* orthorhombic YSc4O (Cmcm, no. 63): phonons alone in r2SCAN, at 300 K mean free path of electrons at 300 K in r2SCAN, with any correction for spin-orbit coupling 2.2 nm, phonon-limited resistivity at 300 K 113.17 μΩ cm
* orthorhombic TiTa4W3 (Pmmm, no. 47): the Boltzmann equation for a metal (on r2SCAN's electron-phonon coupling, with PBEsol's spin-orbit correction) mean free path of electrons at 300 K in r2SCAN, with any correction for spin-orbit coupling 5.8 nm, phonon-limited resistivity at 300 K in r2SCAN, with any correction for spin-orbit coupling 18.98 μΩ cm, resistivity at 300 K of a square wire 8 nm wide in r2SCAN, with any correction for spin-orbit coupling 18.6 μΩ cm, Drude lifetime of the electrons at 300 K in r2SCAN, with any correction for spin-orbit coupling 8.9 fs, ratio of the highest to the lowest resistivity by direction 2.66, phonon-limited resistivity at 300 K along the best direction 12.36 μΩ cm
* tetragonal CaRh2Ge2 (I4/mmm, no. 139): phonons alone in r2SCAN, at 300 K mean free path of electrons at 300 K in r2SCAN, with any correction for spin-orbit coupling 14.4 nm, phonon-limited resistivity at 300 K 13.18 μΩ cm
* TaW (Cmmm): the Boltzmann equation for a metal (on r2SCAN's electron-phonon coupling, with PBEsol's spin-orbit correction) mean free path of electrons at 300 K in r2SCAN, with any correction for spin-orbit coupling 9.6 nm, phonon-limited resistivity at 300 K in r2SCAN, with any correction for spin-orbit coupling 8.16 μΩ cm, resistivity at 300 K of a square wire 8 nm wide in r2SCAN, with any correction for spin-orbit coupling 15.4 μΩ cm, Drude lifetime of the electrons at 300 K in r2SCAN, with any correction for spin-orbit coupling 10.7 fs, ratio of the highest to the lowest resistivity by direction 1.02, phonon-limited resistivity at 300 K along the best direction 8.08 μΩ cm